Simulation summary

* Ba2AgTaO5 [I4/mmm]: r2SCAN unit cell volume 1151 Å³, number of atoms in the cell 72
* intermetallic TiPd<sub>2</sub>Ag [Pmmn, No. 59]: EAM (force field) unit-cell volume 130.3 Å³, number of atoms in the cell 8
* Zr3TiNb2Ge4 [Amm2]: r2SCAN unit cell volume 359.1 Å³, number of formula units Z 2
* LaY<sub>2</sub>Ge<sub>4</sub> (lanthanum yttrium germanide) [Immm, No. 71]: r2SCAN volume of the unit cell 324.9 Å³, number of atoms in the cell 14
* Fe4Co3Pd [P4/mmm]: PBE volume of the unit cell (Z = 1) 97.13 Å³
* LiBaInSb<sub>2</sub> (lithium barium indium antimonide) [I-4m2, No. 119]: r2SCAN+rVV10 volume of the unit cell (Z = 2) 297.5 Å³
* LaAgSi [I41md]: LDA unit cell volume (Z = 4) 271.0 Å³
* intermetallic Ti<sub>3</sub>Au [P4/mmm, No. 123]: HSE12s cell volume V (Z = 1) 68.09 Å³
* intermetallic La<sub>2</sub>TaNb<sub>3</sub>Ru<sub>4</sub> [C222, No. 21]: PBEsol unit cell volume 406.0 Å³, number of formula units Z 2
* Li<sub>10</sub>N<sub>3</sub>Br [P-6m2, No. 187]: r2SCAN volume of the unit cell 180.6 Å³, number of atoms in the cell 14
* SnGeO<sub>4</sub> [P2<sub>1</sub>/c, No. 14]: SevenNet-0 (machine-learned potential) unit cell volume 133.1 Å³, number of formula units Z 2
* ordered Mg<sub>0.5</sub>Zn<sub>0.5</sub>Te [I-42d, No. 122]: r2SCAN unit cell volume 498.1 Å³, number of atoms in the cell 16
* intermetallic Ni<sub>2</sub>Ga<sub>2</sub>Sn [P-3m1, No. 164]: PBEsol volume of the unit cell 75.48 Å³, number of formula units Z 1
* RbB2F7 [C2]: r2SCAN+rVV10 cell volume (20 atoms) 267.4 Å³, volume per atom 13.37 Å³
* Eu<sub>2</sub>AlTaO<sub>6</sub> (europium aluminum tantalum oxide) [C2/m, No. 12]: PBE unit cell volume (Z = 2) 240.0 Å³
* BaMg<sub>3</sub>Sb<sub>3</sub> (barium magnesium antimonide) [P6<sub>3</sub>/mmc, No. 194]: r2SCAN cell volume V (Z = 2) 465.9 Å³
* SiGe3C4 [P-43m]: SevenNet-0 (machine-learned potential) cell volume 94.07 Å³, number of atoms in the cell 8, volume per atom 11.76 Å³
* Pt<sub>2</sub>BeSi (platinum beryllium silicide) [Fm-3m, No. 225]: SevenNet-0 (machine-learned potential) cell volume V 207.5 Å³, number of atoms in the cell 16
* sodalite-type magnesium oxide: PBE cell volume 178.9 Å³, number of formula units Z 6
* monoclinic gadolinium niobate: SevenNet-0 (machine-learned potential) conventional cell volume (Z = 4) 315.1 Å³, volume per atom 13.13 Å³
* Rb2BeP2 [Cmc21]: r2SCAN volume of the conventional unit cell (Z = 4) 509.8 Å³, volume per atom 25.49 Å³
* ordered In<sub>0.25</sub>Ga<sub>0.375</sub>Al<sub>0.375</sub>N [Pm, No. 6]: r2SCAN cell volume 192.5 Å³, number of atoms in the cell 16
* K<sub>2</sub>B<sub>4</sub>O<sub>7</sub> (potassium tetraborate) [P-1, No. 2]: PET-MAD (a learned potential that was trained on r2SCAN), at its own relaxed structure and not DFT's unit cell volume (Z = 4) 619.3 Å³, volume per atom 11.91 Å³
* Ba<sub>2</sub>ZrSnO<sub>6</sub> (barium zirconium tin oxide) [Fm-3m, No. 225]: PBEsol volume of the conventional unit cell 572.0 Å³, number of formula units Z 4